Q: What does DD-RSH-CAM give for germanium replacing phosphorus in P$_4$Sr$_3$ (space group Fdd2) (Wyckoff 16b, (x, y, z) = (0.08, 0.5, 1.0))?
A: The (0/+) defect level above the top of the valence band is 0.39 eV, the (0/+) defect level below the bottom of the conduction band is 1.21 eV, the (-/0) defect level above the top of the valence band is 0.84 eV and the (-/0) defect level below the bottom of the conduction band is 0.76 eV.

Task: estimate the r2SCAN result for the TaPd$_2$–β-Ga$_2$O$_3$ ($\bar{2}$01) interface.
Answer: interface energy 0.37 J m-2

Q: What does r2SCAN give for Al$_2$CuIr$_2$MnTi$_2$ (space group P$\bar{4}$m2)?
A: The imaginary part of the interband dielectric function at 0.5 eV is 34, the imaginary part of the interband dielectric function at 0.75 eV is 30, the imaginary part of the interband dielectric function at 1 eV is 15, the imaginary part of the interband dielectric function at 1.25 eV is 16, the imaginary part of the interband dielectric function at 1.5 eV is 17 and the imaginary part of the interband dielectric function at 2 eV is 21.

Q: What does r2SCAN+rVV10 give for Ag$_2$S$_2$SnTe (space group Imm2)?
A: The C$_{44}$ is 18.1 GPa, the C$_{55}$ is 13.2 GPa and the C$_{66}$ is 4.6 GPa.

Task: estimate the HSE06 result for La vacancy in amorphous La2O3 (remark: this method failed its lab check; a learned potential made the glass).
Answer: CTL standard deviation across sites, (-1/-2), relative to E$_{VBM}$ 0.12 eV, CTL standard deviation across sites, (-2/-3), relative to E$_{VBM}$ 0.15 eV and CTL standard deviation across sites, (-1/-3), relative to E$_{VBM}$ 0.13 eV

Q: What does PET-MAD-S 1.6 (machine-learned potential) give for BaGa3Ge (space group I4mm)?
A: The C$_{44}$ is 36.70 GPa, the highest Γ-point phonon frequency of the simulation cell is 191.4 cm^-1 and the Poisson's ratio from the Hill-averaged bulk and shear moduli is 0.303.

Q: What does r2SCAN give for Mg$_5$Zr$_3$ (space group P4/mmm)?
A: The average Bader volume per Mg atom is 20.1 Å3 and the average Bader volume per Zr atom is 26.9 Å3.

Q: What does r2SCAN+rVV10 give for LaMg$_2$ (111) (Fd$\bar{3}$m) grown on YSi (001) (Cmcm)?
A: The interfacial work of separation is 1.74 J m-2, the shortest nearest-neighbour distance across the interface is 2.89 Å and the work function of the film minus that of the substrate is -0.09 eV.

Task: estimate the r2SCAN+U result for GaNiO$_4$Tl (space group Imma).
Answer: largest local spin moment inside an integration sphere 1.70 μB and ΔE (lowest non-altermagnetic order minus lowest altermagnetic order) -8.8 meV per magnetic atom

Task: estimate the r2SCAN shifted to the HSE06 gap result for Ce$_2$N$_6$Sr$_3$Zr (space group C2/m).
Answer: theoretical offset of the absorption onset above the band gap 0.02 eV, direct absorption onset at α = 10 μm⁻¹ 2.19 eV, α at 589 nm (direct transitions only) 6.0 per μm and limiting efficiency of a 0.5-micrometre-thick solar cell based on the direct absorption spectrum 24.8 %

Task: estimate the r2SCAN result for ZnPbP14 (space group Pnma).
Answer: mean atomic volume 21 Å3/atom

Q: What does r2SCAN+rVV10 give for Cs5AsS4Br2 (space group Amm2)?
A: The electron effective mass m$_n$* (density of states) is 2.1 m_0, the N$_c$ at room temperature is 7.8e+19 per cm³, the CB1–CB2 separation is 1.56 eV, the m$_h$ is 3.7 m_0, the m*$_{DOS}$,h is 9.9 m_0 and the effective density of states in the valence band at room temperature is 7.8e+20 per cm³.

Q: What does r2SCAN give for RbLiY2O4 (space group Cmcm)?
A: The theoretical E$_g$ (direct) is 4.18 eV.

Task: estimate the r2SCAN+rVV10 result for TaN (11$\bar{2}$0) (P$\bar{6}$2m) grown on Bi$_3$Se$_4$ (0001) (R$\bar{3}$m).
Answer: shortest nearest-neighbour distance across the interface 2.97 Å

Q: What does r2SCAN give for Al$_2$MoTi (space group Imm2)?
A: The mean atomic volume is 16 Å3/atom.

Task: estimate the r2SCAN result for Ga$_3$La$_2$Pt$_4$Zn (space group P$\bar{4}$m2).
Answer: (ρλ)_max (worst transport axis) 27.3 ×10⁻¹⁶ Ω m²